{"formula": "Ba2V2Te2O11", "sg": "P2_1/m, No. 11", "xc": "BEEF-vdW", "unit-cell volume (34 atoms) [Å³]": 591.3}
{"formula": "Nb2Ni3Cu", "sg": "P6_3/mmc, No. 194", "xc": "r2SCAN", "unit-cell volume [Å³]": 155.8, "number of atoms in the cell": 12}
{"formula": "Ba2CdZnSb2F2", "sg": "P-4m2, No. 115", "xc": "r2SCAN+rVV10", "unit-cell volume [Å³]": 197.3, "number of formula units Z": 1}
{"formula": "MgCu2TiSe4", "sg": "I-4, No. 82", "xc": "MACE-MPA-0 (machine-learned potential)", "unit-cell volume (16 atoms) [Å³]": 377.0}
{"formula": "Li7AgO4", "sg": "P-43m, No. 215", "xc": "MACE-MPA-0 (machine-learned potential)", "unit-cell volume (12 atoms) [Å³]": 116.2, "volume per atom [Å³]": 9.684}
{"formula": "PtSnSe", "sg": "Pca2_1, No. 29", "xc": "r2SCAN", "unit-cell volume [Å³]": 252.1, "number of atoms in the cell": 12}
{"formula": "alpha-cristobalite silica", "sg": "P4_12_12, No. 92", "xc": "r2SCAN", "unit-cell volume [Å³]": 171.8, "number of formula units Z": 4, "volume per atom [Å³]": 14.31}
{"formula": "TaNbIr10", "sg": "C2/m", "xc": "HSE06", "unit-cell volume (24 atoms) [Å³]": 347.3}
{"formula": "Rb2PtSe2", "sg": "Immm, No. 71", "xc": "r2SCAN+rVV10", "unit-cell volume (Z = 2) [Å³]": 287.8}
{"formula": "Ca4WSnO8", "sg": "P4/mmm, No. 123", "xc": "r2SCAN", "unit-cell volume [Å³]": 187.8, "number of formula units Z": 1}
{"formula": "InSn2Te3", "sg": "P-3m1, No. 164", "xc": "r2SCAN+rVV10", "unit-cell volume (Z = 1) [Å³]": 185.3, "volume per atom [Å³]": 30.89}
{"formula": "In3BP4", "sg": "Pmm2, No. 25", "xc": "GFN1-xTB (tight binding)", "unit-cell volume (Z = 1) [Å³]": 179.1}